formula  symmetry  method  Tc (isotropic Migdal–Eliashberg) [K]
orthorhombic La₂Pt₈As  Amm2  isotropic Eliashberg theory in PBEsol  0.0